| compound | space group | case | method | remark | result | experimental value |
|---|---|---|---|---|---|---|
| orthorhombic Cu3NbTe2S2 | Cmm2 | T = 300 K | r²SCAN | - | κph ∥ a 5.5 W m⁻¹ K⁻¹; κL along b 5.4 W m⁻¹ K⁻¹; phonon thermal conductivity parallel to c 5.0 W m⁻¹ K⁻¹ | - |
| monoclinic Ba2Fe2Ti4O13 | C2/m | T = 300 K | r2SCAN+U | - | phonon thermal conductivity 3.9 W m⁻¹ K⁻¹; lattice thermal conductivity κl in the absence of isotopic disorder 3.9 W m⁻¹ K⁻¹; κ_lat (grain size 100 nm) 2.9 W m⁻¹ K⁻¹; phonon thermal diffusivity 1.5 mm²/s; constant-volume heat capacity 2.50 MJ/(m³ K); mode-heat-capacity-weighted average anharmonic linewidth as a percentage of frequency 2.9 | - |
| hexagonal Ca5Ir3O12 | P-62m | T = 600 K | r²SCAN | metallic, and in good metals electrons carry most of the heat; the lattice part leaves out scattering by electrons, so may be too high | κph ∥ a 2.5 W m⁻¹ K⁻¹; κL along b 2.5 W m⁻¹ K⁻¹; phonon thermal conductivity parallel to c 11 W m⁻¹ K⁻¹ | - |
| triclinic Na2Zn(SeO4)2·2H2O | P-1 | T = 300 K | r²SCAN | - | phonon thermal conductivity 1.6 W m⁻¹ K⁻¹; lattice thermal conductivity κl in the absence of isotopic disorder 1.7 W m⁻¹ K⁻¹; κ_lat (grain size 100 nm) 1.5 W m⁻¹ K⁻¹; phonon thermal diffusivity 0.66 mm²/s; constant-volume heat capacity 2.50 MJ/(m³ K) | - |
| monoclinic NaLiNi(PO4)F | P2_1/c | T = 600 K | r2SCAN+U | - | κph ∥ a 1.4 W m⁻¹ K⁻¹; κL along b 1.6 W m⁻¹ K⁻¹; phonon thermal conductivity parallel to c 1.6 W m⁻¹ K⁻¹ | - |
| orthorhombic Cs2Te5 | Cmcm | T = 300 K | r2SCAN+rVV10 | - | κph ∥ a 0.59 W m⁻¹ K⁻¹; κL along b 0.46 W m⁻¹ K⁻¹; phonon thermal conductivity parallel to c 0.88 W m⁻¹ K⁻¹ | - |
| monoclinic CrSnSe3 | P2_1/m | T = 300 K | r2SCAN+rVV10 | metallic, and in good metals electrons carry most of the heat; the lattice part leaves out scattering by electrons, so may be too high | phonon thermal conductivity 3.8 W m⁻¹ K⁻¹; lattice thermal conductivity κl in the absence of isotopic disorder 3.9 W m⁻¹ K⁻¹; κ_lat (grain size 100 nm) 2.3 W m⁻¹ K⁻¹; phonon thermal diffusivity 2.3 mm²/s; constant-volume heat capacity 1.68 MJ/(m³ K); mode-heat-capacity-weighted average anharmonic linewidth as a percentage of frequency 1.3 | - |
| orthorhombic ordered Mg0.5Zn0.5S | Pmn2_1 | T = 600 K | r²SCAN | - | phonon thermal conductivity 6.7 W m⁻¹ K⁻¹; lattice thermal conductivity κl in the absence of isotopic disorder 6.8 W m⁻¹ K⁻¹; κ_lat (grain size 100 nm) 4.1 W m⁻¹ K⁻¹; phonon thermal diffusivity 3.5 mm²/s; constant-volume heat capacity 1.90 MJ/(m³ K); mode-heat-capacity-weighted average anharmonic linewidth as a percentage of frequency 2.8 | - |
| Ba4Ga6O12S | I-43m | at 300 K | r²SCAN | - | phonon thermal conductivity 1.1 W m⁻¹ K⁻¹; lattice thermal conductivity κl in the absence of isotopic disorder 1.1 W m⁻¹ K⁻¹; κ_lat (grain size 100 nm) 0.96 W m⁻¹ K⁻¹; phonon thermal diffusivity 0.68 mm²/s; constant-volume heat capacity 1.66 MJ/(m³ K); mode-heat-capacity-weighted average anharmonic linewidth as a percentage of frequency 5.7 | - |
| monoclinic CaSc2Te4 | P2/m | T = 300 K | r2SCAN+rVV10 | - | phonon thermal conductivity 4.5 W m⁻¹ K⁻¹; lattice thermal conductivity κl in the absence of isotopic disorder 4.6 W m⁻¹ K⁻¹; κ_lat (grain size 100 nm) 3.2 W m⁻¹ K⁻¹; phonon thermal diffusivity 3.5 mm²/s; constant-volume heat capacity 1.28 MJ/(m³ K); mode-heat-capacity-weighted average anharmonic linewidth as a percentage of frequency 1.6 | - |
| RbMgBO3 | P213 | at 600 K | r²SCAN | - | phonon thermal conductivity 1.2 W m⁻¹ K⁻¹; lattice thermal conductivity κl in the absence of isotopic disorder 1.2 W m⁻¹ K⁻¹; κ_lat (grain size 100 nm) 1.1 W m⁻¹ K⁻¹; phonon thermal diffusivity 0.47 mm²/s; constant-volume heat capacity 2.60 MJ/(m³ K); mode-heat-capacity-weighted average anharmonic linewidth as a percentage of frequency 7.0 | - |
| orthorhombic LaY7O12 | I2_12_12_1 | T = 300 K | r²SCAN | - | κph ∥ a 9.0 W m⁻¹ K⁻¹; κL along b 8.3 W m⁻¹ K⁻¹; phonon thermal conductivity parallel to c 8.7 W m⁻¹ K⁻¹ | - |
| trigonal InAl2F9 | P321 | T = 600 K | r²SCAN | - | phonon thermal conductivity 2.3 W m⁻¹ K⁻¹; lattice thermal conductivity κl in the absence of isotopic disorder 2.3 W m⁻¹ K⁻¹; κ_lat (grain size 100 nm) 2.1 W m⁻¹ K⁻¹; phonon thermal diffusivity 0.72 mm²/s; constant-volume heat capacity 3.16 MJ/(m³ K); mode-heat-capacity-weighted average anharmonic linewidth as a percentage of frequency 5.6 | - |
| monoclinic BaCr4S7 | P2_1/c | T = 600 K | r²SCAN | - | phonon thermal conductivity 0.87 W m⁻¹ K⁻¹; lattice thermal conductivity κl in the absence of isotopic disorder 0.88 W m⁻¹ K⁻¹; κ_lat (grain size 100 nm) 0.82 W m⁻¹ K⁻¹; phonon thermal diffusivity 0.42 mm²/s; constant-volume heat capacity 2.09 MJ/(m³ K); mode-heat-capacity-weighted average anharmonic linewidth as a percentage of frequency 5.7 | - |
| orthorhombic CuMnSnS4 | Imma | T = 600 K | r²SCAN | metallic, and in good metals electrons carry most of the heat; the lattice part leaves out scattering by electrons, so may be too high | phonon thermal conductivity 2.6 W m⁻¹ K⁻¹; lattice thermal conductivity κl in the absence of isotopic disorder 2.6 W m⁻¹ K⁻¹; κ_lat (grain size 100 nm) 1.8 W m⁻¹ K⁻¹; phonon thermal diffusivity 1.2 mm²/s; constant-volume heat capacity 2.10 MJ/(m³ K); mode-heat-capacity-weighted average anharmonic linewidth as a percentage of frequency 5.9 | - |
| tetragonal Cu4O3 | I4_1/amd | T = 300 K | r²SCAN | - | phonon thermal conductivity 15 W m⁻¹ K⁻¹; lattice thermal conductivity κl in the absence of isotopic disorder 16 W m⁻¹ K⁻¹; κ_lat (grain size 100 nm) 9.6 W m⁻¹ K⁻¹; phonon thermal diffusivity 5.4 mm²/s; constant-volume heat capacity 2.81 MJ/(m³ K); mode-heat-capacity-weighted average anharmonic linewidth as a percentage of frequency 1.1 | - |
| Ac2BiIrO8 | P-1 | at 300 K | r²SCAN | - | κph ∥ a 3.8 W m⁻¹ K⁻¹; κL along b 6.4 W m⁻¹ K⁻¹; phonon thermal conductivity parallel to c 8.5 W m⁻¹ K⁻¹ | - |
| CoRhAsO6 | P-31c | at 300 K | r2SCAN+U | - | κph ∥ a 18 W m⁻¹ K⁻¹; κL along b 18 W m⁻¹ K⁻¹; phonon thermal conductivity parallel to c 8.4 W m⁻¹ K⁻¹ | - |
| L12 ScAl3 | - | T = 600 K | r²SCAN | metallic, and in good metals electrons carry most of the heat; by r2SCAN, their part is 120 W/(m K) at 300 K; the lattice part leaves out scattering by electrons, so may be too high | phonon thermal conductivity 14 W m⁻¹ K⁻¹; lattice thermal conductivity κl in the absence of isotopic disorder 14 W m⁻¹ K⁻¹; κ_lat (grain size 100 nm) 11 W m⁻¹ K⁻¹; phonon thermal diffusivity 5.8 mm²/s; constant-volume heat capacity 2.35 MJ/(m³ K); mode-heat-capacity-weighted average anharmonic linewidth as a percentage of frequency 0.92 | - |
| NiAl2O4 | P4122 | at 300 K | r2SCAN+U | - | phonon thermal conductivity 36 W m⁻¹ K⁻¹; lattice thermal conductivity κl in the absence of isotopic disorder 37 W m⁻¹ K⁻¹; κ_lat (grain size 100 nm) 13 W m⁻¹ K⁻¹; phonon thermal diffusivity 12 mm²/s; constant-volume heat capacity 3.02 MJ/(m³ K); mode-heat-capacity-weighted average anharmonic linewidth as a percentage of frequency 0.59 | - |
| tetragonal MgInGaSe4 | I-4 | T = 300 K | r2SCAN+rVV10 | - | phonon thermal conductivity 5.3 W m⁻¹ K⁻¹; lattice thermal conductivity κl in the absence of isotopic disorder 5.4 W m⁻¹ K⁻¹; κ_lat (grain size 100 nm) 2.9 W m⁻¹ K⁻¹; phonon thermal diffusivity 3.5 mm²/s; constant-volume heat capacity 1.48 MJ/(m³ K); mode-heat-capacity-weighted average anharmonic linewidth as a percentage of frequency 0.91 | - |
| monoclinic YWN3 | Pm | T = 600 K | r²SCAN | - | phonon thermal conductivity 8.3 W m⁻¹ K⁻¹; lattice thermal conductivity κl in the absence of isotopic disorder 8.3 W m⁻¹ K⁻¹; κ_lat (grain size 100 nm) 5.8 W m⁻¹ K⁻¹; phonon thermal diffusivity 3.4 mm²/s; constant-volume heat capacity 2.47 MJ/(m³ K); mode-heat-capacity-weighted average anharmonic linewidth as a percentage of frequency 2.7 | - |
| monoclinic Co4MnS8 | C2/m | T = 600 K | r²SCAN | metallic, and in good metals electrons carry most of the heat; the lattice part leaves out scattering by electrons, so may be too high | phonon thermal conductivity 5.0 W m⁻¹ K⁻¹; lattice thermal conductivity κl in the absence of isotopic disorder 5.0 W m⁻¹ K⁻¹; κ_lat (grain size 100 nm) 4.0 W m⁻¹ K⁻¹; phonon thermal diffusivity 2.0 mm²/s; constant-volume heat capacity 2.57 MJ/(m³ K); mode-heat-capacity-weighted average anharmonic linewidth as a percentage of frequency 1.9 | - |
| rhombohedral Sr3Ni2O6 | R-3c | T = 300 K | r2SCAN+U | - | κph ∥ a 4.7 W m⁻¹ K⁻¹; κL along b 4.7 W m⁻¹ K⁻¹; phonon thermal conductivity parallel to c 5.5 W m⁻¹ K⁻¹ | - |
| tetragonal Al2GeSe | I-42d | T = 300 K | r²SCAN | - | phonon thermal conductivity 23 W m⁻¹ K⁻¹; lattice thermal conductivity κl in the absence of isotopic disorder 24 W m⁻¹ K⁻¹; κ_lat (grain size 100 nm) 9.0 W m⁻¹ K⁻¹; phonon thermal diffusivity 14 mm²/s; constant-volume heat capacity 1.57 MJ/(m³ K); mode-heat-capacity-weighted average anharmonic linewidth as a percentage of frequency 0.75 | - |
| monoclinic NaSr2IO6 | P2_1/c | T = 600 K | r²SCAN | - | κph ∥ a 1.2 W m⁻¹ K⁻¹; κL along b 1.0 W m⁻¹ K⁻¹; phonon thermal conductivity parallel to c 1.3 W m⁻¹ K⁻¹ | - |
| CuMg(SeO4)2 | P21/c | at 300 K | r²SCAN | - | κph ∥ a 4.2 W m⁻¹ K⁻¹; κL along b 4.4 W m⁻¹ K⁻¹; phonon thermal conductivity parallel to c 4.9 W m⁻¹ K⁻¹ | - |
| orthorhombic BaMgO2 | Cmcm | T = 600 K | r²SCAN | - | κph ∥ a 3.9 W m⁻¹ K⁻¹; κL along b 2.5 W m⁻¹ K⁻¹; phonon thermal conductivity parallel to c 3.3 W m⁻¹ K⁻¹ | - |
| trigonal CaSnIrO6 | P-31c | T = 300 K | r²SCAN | - | phonon thermal conductivity 7.3 W m⁻¹ K⁻¹; lattice thermal conductivity κl in the absence of isotopic disorder 7.4 W m⁻¹ K⁻¹; κ_lat (grain size 100 nm) 4.9 W m⁻¹ K⁻¹; phonon thermal diffusivity 3.1 mm²/s; constant-volume heat capacity 2.36 MJ/(m³ K); mode-heat-capacity-weighted average anharmonic linewidth as a percentage of frequency 1.4 | - |
| orthorhombic La2S3 | Pnma | T = 300 K | r2SCAN+rVV10 | - | phonon thermal conductivity 2.9 W m⁻¹ K⁻¹; lattice thermal conductivity κl in the absence of isotopic disorder 2.9 W m⁻¹ K⁻¹; κ_lat (grain size 100 nm) 2.1 W m⁻¹ K⁻¹; phonon thermal diffusivity 1.8 mm²/s; constant-volume heat capacity 1.56 MJ/(m³ K); mode-heat-capacity-weighted average anharmonic linewidth as a percentage of frequency 1.8 | La2S3 (γ, Th3P4-defect structure, I-43d): thermal conductivity = 2.3 W/(m K) |
| MgZrN2 | R-3m | at 300 K | r²SCAN | - | κph ∥ a 18 W m⁻¹ K⁻¹; κL along b 18 W m⁻¹ K⁻¹; phonon thermal conductivity parallel to c 10 W m⁻¹ K⁻¹ | - |
| Sr2PrSbO6 | P21/c | at 600 K | r²SCAN | - | phonon thermal conductivity 1.5 W m⁻¹ K⁻¹; lattice thermal conductivity κl in the absence of isotopic disorder 1.5 W m⁻¹ K⁻¹; κ_lat (grain size 100 nm) 1.4 W m⁻¹ K⁻¹; phonon thermal diffusivity 0.57 mm²/s; constant-volume heat capacity 2.62 MJ/(m³ K); mode-heat-capacity-weighted average anharmonic linewidth as a percentage of frequency 7.2 | - |